With r2SCAN, we obtain for SrCo₃B₂ (P6/mmm) a cobalt 3d occupation number per atom of 7.9, an occupied Co 3d band center relative to the Fermi level of -1.95 eV, a boron 2p occupation number per atom of 2.7 and an occupied B 2p band center relative to the Fermi level of -3.85 eV.
With r2SCAN+rVV10, we obtain for K₃TlU₂Te₆ (C2/m) an energy above the convex hull of 24 meV per atom, an E_coh of 3.75 eV per atom, a calculated density of 5.81 g cm⁻³ and a ΔH_f (incl. SOC) of -1.061 eV per atom.
With PBEsol, we obtain for CaCdBi (I4/mmm) a softest optical mode frequency at q = 0 (negative if unstable) of 22.94 cm⁻¹.
With r2SCAN, we obtain for ZrRhIrZn (F-43m) (remark: metallic, and in good metals electrons carry most of the heat) a Pugh's ratio B/G of 2.62, a longitudinal sound velocity of 5.06 km/s, a speed of sound (transverse waves) of 2.54 km/s, a mean sound speed of 2.85 km/s, a T_Debye of 341 K and a glass limit of κ_lat of 0.91 W/(m·K).
Experiment gives Ho2SiO4S (orthorhombic) a density of 6.77 g/cm³ (single crystal, from X-ray lattice parameters). Calculations on Ho₂SiO₄S (Pbcm) with r2SCAN (remark: 4f levels left out) yield an energy above the convex hull of 0.0 meV per atom and a calculated density of 6.89 g cm⁻³.
With LDA, we obtain for ScTaO₄ (I4₁/a) a formation energy from the elements of -3.5 eV per atom.
Calculations on CaUMo₄O₁₆ (P2/c) with r2SCAN yield an energy above the convex hull of 0.0 meV per atom, an E_coh of 5.92 eV per atom, a calculated density of 4.84 g cm⁻³ and a ΔH_f (incl. SOC) of -2.497 eV per atom.
With r2SCAN+SOC, we obtain for n-type conduction in LiMg₂Ga (Fm3̄m) (remark: The undoped crystal's own electrons and holes change the coefficient by 10 μV/K or more up to 10²¹ per cm³ at 300 K, up to 10²¹ at 600 K and up to 10²¹ at 900 K, and the second set's often at heavier doping and lower temperature too. Those values hang on the overlap, and on giving electrons and holes the same relaxation time. r2SCAN can close a real gap. HSE06 gives these bands no gap) a 900 K Seebeck coefficient when doped to 1e+18 carriers per cubic centimeter of -3 uV/K, a 900 K Seebeck coefficient when doped to 1e+19 carriers per cubic centimeter of -3 uV/K, a 900 K Seebeck coefficient when doped to 1e+20 carriers per cubic centimeter of -4 uV/K and a 900 K Seebeck coefficient when doped to 1e+21 carriers per cubic centimeter of -13 uV/K.
Calculations on Na3Li2PuO6 (C2/m) with r2SCAN+U yield a local magnetic moment on Pu of 1.26 μ_B.
With r2SCAN, we obtain for tetragonal MnFeAs (P4/nmm) a (ρλ)_max (worst transport axis) of 45.6 ×10⁻¹⁶ Ω m² and a degree of transport spin polarisation of 42 %.
Calculations on the (110) surface of KNiGa2(PO4)3·2H2O (C2/c) (ending in O over H, half a plane of O and P, from the bulk band edges) with r2SCAN+U yield a CBM depth below vacuum of 3.1 eV.
Calculations on SrPdInGa (R3m) with r2SCAN yield an interband imaginary permittivity ε″ at 3 eV of 5.5 and an interband imaginary permittivity ε″ at 5 eV of 4.7.
Calculations on P on S's site in cinnabar (HgS) (P3221) with HSE06 (remark: further charges may be stable) yield a transition level ε(3+/+) measured from the VBM of 0.53 eV, a transition level ε(3+/+) measured down from the CBM of 1.77 eV, a transition level ε(+/-) measured from the VBM of 0.96 eV and a transition level ε(+/-) measured down from the CBM of 1.34 eV.
Calculations on Y_Ti in Zn₂Ti₃O₈ (P6₃mc) with the study of a defect (r2SCAN, against HSE06's band edges) yield a ΔH_f of the defect at E_F = E_VBM + E_g/2 in its most favorable growth limit of 1.69 eV.
With r2SCAN, we obtain for SnNb₃S₆ (P6₃/mcm) an rms vibrational amplitude of tin along a single axis at T = 0 K of 0.046 Å, an rms vibrational amplitude of niobium along a single axis at T = 0 K of 0.034 Å and an rms vibrational amplitude of sulfur along a single axis at T = 0 K of 0.046 Å.
Calculations on valence-band holes in Ba₂SnTe₃ (C2/c) with HSE06+SOC yield a 900 K Seebeck coefficient when doped to 1e+18 carriers per cubic centimeter of 765 uV/K, a 900 K Seebeck coefficient when doped to 1e+19 carriers per cubic centimeter of 567 uV/K, a 900 K Seebeck coefficient when doped to 1e+20 carriers per cubic centimeter of 368 uV/K and a 900 K Seebeck coefficient when doped to 1e+21 carriers per cubic centimeter of 166 uV/K.
With r2SCAN+rVV10, we obtain for Ag₂GeBr₄ (Fdd2) a m_e* of 0.43 m_e.
With HSE06, we obtain for neutral In_Pd (site 1 of 3) in Mg₄Pd₃In (P4/mmm) (32-atom supercell, referenced to the pure elements) (remark: doubtful: it includes the strain energy of another functional's geometry) a defect formation enthalpy ΔH_f of 1.7 eV.
With LDA, we obtain for InGaAl2N4 (Amm2) a volume of 12 Å³ per atom.
With HSE06+SOC, we obtain for valence-band holes in YAs₃O₉ (Cc) (remark: The holes are so heavy that they may hop rather than move in bands, which the calculation assumes) a 900 K Seebeck coefficient when doped to 1e+18 carriers per cubic centimeter of 800 uV/K, a 900 K Seebeck coefficient when doped to 1e+19 carriers per cubic centimeter of 601 uV/K, a 900 K Seebeck coefficient when doped to 1e+20 carriers per cubic centimeter of 403 uV/K and a 900 K Seebeck coefficient when doped to 1e+21 carriers per cubic centimeter of 204 uV/K.
With r2SCAN, we obtain for the (C_Al + Ga_Al) complex in α-Al₂O₃ a metastable transition level ε(+/0) measured from the VBM of 3.82 eV and a metastable transition level ε(2-/3-) measured from the VBM of 5.02 eV.
Calculations on CuAlTe₂ (110) covered by SiC (110) (F4̄3m) with r2SCAN+rVV10 yield a W_sep of 1.41 J/m2, a closest atomic contact across the interface of 1.99 Å and an interface dipole (ID) of 0.382 eV.
Experiment gives SiO2 (phase not stated) an electronic permittivity of 2.3 (square of refractive index). With r2SCAN, we obtain for SiO₂ (C222₁) a most intense Raman peak of 215 cm⁻¹, a percent of the area under the Raman spectrum due to the strongest band of 36, a Raman efficiency (strongest line) of 21 ×10⁻⁹ per cm per sr, a Raman scattering efficiency integrated over the whole spectrum of 59 ×10⁻⁹ per cm per sr and an average electronic permittivity ε_el of 2.15.
With r2SCAN, we obtain for Ba₅Ag₂Bi (I4/mcm) a density of states at the Fermi level with spin-orbit coupling of 0.56 per eV per atom.
With r2SCAN+rVV10, we obtain for a CdI₂/Bi₂Te₂S van der Waals heterostructure an interlayer binding energy of 11.06 meV/Å², an interface spacing of 3.786 Å and an interfacial dipole shift of -0.065 eV.
With r2SCAN with HSE06 band edges, we obtain for PtSi on Si(111), with segregated Ca (remark: this method failed its lab check) an n-type Schottky barrier height of 0.57 eV and a p-type Schottky barrier height of 0.54 eV.
Calculations on CuTiSn (P6₃mc) with HSE06 yield a softest optical mode frequency at q = 0 (negative if unstable) of 64.62 cm⁻¹.
Calculations on Cs₅Au₄Br (Immm) with r2SCAN yield a hole effective mass along a of 0.77 m_e, a m_h* (∥ b) of 0.82 m_e and an effective mass of holes in the c direction of 5.3 m_e.
Calculations on electrons in ZrP2 (Pnma) with HSE06+SOC yield a 600 K Seebeck coefficient when doped to 1e+18 carriers per cubic centimeter of -4 uV/K, a 600 K Seebeck coefficient when doped to 1e+19 carriers per cubic centimeter of -4 uV/K and a 600 K Seebeck coefficient when doped to 1e+21 carriers per cubic centimeter of -9 uV/K.
With r2SCAN, we obtain for Mn₃ReN₄ (P4̄3m) a magnetization allowing for noncollinear spins of 0.00 T.
Calculations on CaWSe4 (I41/a) with mBJ yield a calculated min. direct gap of 0.875 eV.
Calculations on V_Zr in ZnZrNb₂O₈ (P2) (under the most favorable growth conditions for the defect) with r2SCAN with HSE06 band edges (remark: further charges may be stable) yield a formation energy (charge +2, Fermi level at VBM) of 4.29 eV, a formation energy (charge +1, Fermi level at VBM) of 5.24 eV, a formation energy (charge 0, Fermi level at VBM) of 6.19 eV, a formation energy (charge -1, Fermi level at VBM) of 8.21 eV, a formation energy (charge -2, Fermi level at VBM) of 10.16 eV and a formation energy (charge -4, Fermi level at VBM) of 13.09 eV.